First-principles data

Calculations on Ru3CN2 [Amm2, No. 38] (on the lattice of Ta3CN2) with optB88-vdW yield an electronic DOS in a window of about ±0.2 eV centered on the Fermi energy of 0.736 states/eV per atom.
With r²SCAN+U+rVV10, we obtain for ordered Cs0.5Na0.5FeI4 [P-3, No. 147] a distance to the convex hull of 46 meV per atom, a mass per unit volume of 4.36 g/cm3 and a formation energy E_f calculated with spin–orbit coupling (SOC) of -0.723 eV per atom.
With r²SCAN, we obtain for InGa3O6 [P-1] a specific heat capacity at 300 K of 0.448 J/g·K.
With PBEsol, we obtain for Zr2PdNiSi4 [Pm, No. 6] a mean atomic volume of 15.4 Å³/atom.
Calculations on AgBC4N4 (silver tetracyanoborate) [P-43m, No. 215] with r²SCAN+rVV10 yield a highest AO figure of merit for longitudinal acoustic waves of 18.40 10⁻¹⁵ s³/kg, a maximum Brillouin figure of merit n⁷p²/(ρv) of 635.6 10⁻⁹ m² s/kg and a pressure dependence of the mean index of refraction d⟨n⟩/dP of 18.43 10⁻³ per GPa.
Calculations on Fe(110) on Pt2Si(112) (ThH2 structure) with r²SCAN+rVV10 yield an ideal work of separation of 4.16 J/m2, an effective work of adhesion min(W_sep, 2γ_metal) of 4.16 J/m2, an equilibrium contact angle of 62 degrees and an interfacial spacing d of 2.05 Å.
Calculations on P-3m1 HfTe2(0001) on Fm-3m Cu(111) with r²SCAN+rVV10 yield an ideal work of separation of 1.04 J/m2, a d_min (film–substrate) of 2.55 Å and a contact potential Vc of -0.162 eV.
Calculations on PbBiTe4 [P-3m1, No. 164] with r²SCAN+rVV10 yield an area-averaged γ of the equilibrium crystal shape (ECS) of 0.30 J/m2, a proportion of the equilibrium particle surface occupied by the dominant facet type of 49 %, a Wulff shape flatness of 2.24, an elongation of the Wulff shape of 1, a sphericity (Wulff construction) of 0.82 and a formation energy ΔEf for a 5 nm crystallite of -0.153 eV per atom.
Calculations on SCl2 (sulfur dichloride) [P212121, No. 19] with r²SCAN+rVV10 yield an elastic constant C11 of 15.6 GPa, an elastic constant C12 of 6.3 GPa, an elastic constant C13 of 9.0 GPa, an elastic constant C22 of 23.4 GPa, an elastic constant C23 of 6.8 GPa and an elastic constant C33 of 22.2 GPa.
With HSE06, we obtain for the (110) surface of Cs2RbFeF6 [Fm-3m] (13.0 Å film) an E_vac − E_CBM of 2.27 eV.
With HSE06, we obtain for ordered Rb0.5K0.5VBr4 [R-3, No. 148] a largest sphere-integrated V moment magnitude of 1.75 μB.
With r²SCAN with spin–orbit coupling, we obtain for hexagonal copper(I) phosphide (remark: The undoped crystal's own electrons and holes change the coefficient by 10 μV/K or more up to 10²¹ per cm³ at 300 K, up to 10²¹ at 600 K and up to 10²¹ at 900 K, and the second set's often at heavier doping and lower temperature too. Those values hang on the overlap, and on giving electrons and holes the same relaxation time. r2SCAN can close a real gap) an intrinsic a-axis conductivity per unit relaxation time (σa/τ) at T = 300 K of 80 ×10¹⁸ per Ω m s, an intrinsic a-axis conductivity per unit relaxation time (σa/τ) at T = 600 K of 86 ×10¹⁸ per Ω m s, an intrinsic a-axis conductivity per unit relaxation time (σa/τ) at T = 900 K of 99 ×10¹⁸ per Ω m s, an intrinsic c-axis conductivity per unit relaxation time (σc/τ) at T = 300 K of 91 ×10¹⁸ per Ω m s, an intrinsic c-axis conductivity per unit relaxation time (σc/τ) at T = 600 K of 90 ×10¹⁸ per Ω m s and an intrinsic c-axis conductivity per unit relaxation time (σc/τ) at T = 900 K of 97 ×10¹⁸ per Ω m s.
Calculations on MnCoB2 [Pmc21, No. 26] with r²SCAN yield a mean Bader basin volume V_Bader of Mn of 8.5 Å^3, a mean Bader basin volume V_Bader of Co of 9.2 Å^3 and a mean Bader basin volume V_Bader of B of 7.2 Å^3.
With r²SCAN, we obtain for Ga2BiPO8 [Cmmm, No. 65] a mass per unit volume of 6.993 g/cm3, a mean nearest-neighbour distance of 1.833 Å, an a-axis length of 6.256 Å, a lattice parameter b of 6.427 Å, a c-axis length of 5.994 Å and an avg. NN distance at the P site (6 neighbors) of 1.737 Å.
Calculations on K3Dy3PaS8 [R-3m, No. 166] with r²SCAN+rVV10 yield a shortest Pa–S bond length of 2.74 Å, a shortest Dy–S bond length of 2.75 Å and a shortest K–S bond length of 3.19 Å.
Calculations on substitutional S in fibrous red phosphorus [P-1, No. 2] (site 2i at 0.29 0.37 0.33) with r²SCAN+rVV10 with HSE06 band edges yield an emission linewidth at 300 K for electron capture by the +1 charge state of 0.51 eV.